Simulation summary

compound & space group & theory & result \\
\hline
tetragonal CdN$_{2}$Se$_{2}$Th$_{2}$ & P4$_{2}$/nmc & r²SCAN & hole eff. mass (ab plane) 0.78 mₑ; hole mass parallel to the c-axis 1.4 mₑ \\
La2PdO2 & I4/mmm & r²SCAN & hole eff. mass (ab plane) 0.15 mₑ \\
rhombohedral Cl$_{6}$K$_{2}$PbZn & R-3 & r2SCAN+rVV10 & hole eff. mass (ab plane) 1.0 mₑ; hole mass parallel to the c-axis 1.1 mₑ \\
Sr2AgNpS5 & Cmc21 & r²SCAN & hole mass parallel to the c-axis 1.5 mₑ; m$_{h}$* (∥ a) 2.8 mₑ; m$_{h}$* along b 24 mₑ \\